Calculated properties

BaAuF6 [P-1] was studied in r²SCAN and HSE06, where its largest ω_LO among the polar modes equals 619 cm^-1. Within r²SCAN+U, Zn2TiWO6 [R3] is found to have an effective mass of holes in the a–b plane of 1.9 m_e and an effective hole mass along the crystallographic c axis of 7.5 m_e. orthorhombic LaVO3(100) surface (8.2 Å film) was studied in GGA-PBEsol (remark: not the ground state), where its workfunction equals 3.29 eV. Ti3PdAu [I4mm] was studied in r²SCAN, where its modulus of elasticity in shear equals 53.7 GPa, its Young's modulus equals 143 GPa, its Poisson's ratio ν equals 0.33, its crystal density equals 8.92 g cm⁻³, its bulk modulus B equals 140 GPa and its A^U equals 0.78. A pair made of a F substitutional on O and a Mg substitutional on Si in low quartz (SiO2) was studied in HSE (remark: the host may rearrange around F_O–Mg_Si(+2)), where its total magnetisation (charge state +2) equals 1 μB. Within PBEsol+D3, ordered CdS0.5Se0.5 [R-3m] (+4.5% shear strain between [1-100] and [11-20]) is found to have a strain energy of 4.854 meV/atom and a shear stress τ of 1.739 GPa. Within r²SCAN shifted to the HSE06 gap, Pb2CuUS5 [Cmc2_1] is found to have a theoretical absorption onset energy minus bandgap of 0.26 eV, an optical absorption edge at 10 μm⁻¹ (direct transitions only) of 2.39 eV, a direct absorption coefficient at 589 nm of 6.7 per μm and a maximum theoretical PV efficiency for a 0.5-micrometer-thick absorber (direct absorption only) of 26.2 %. Within r²SCAN, Cd2GeP4 [Pnma] (at 300 K) is found to have a median speed of heat-carrying phonons along the lowest-κ direction of 1.6 km/s and a median relaxation time of heat-carrying phonons along the lowest-κ direction of 69 ps.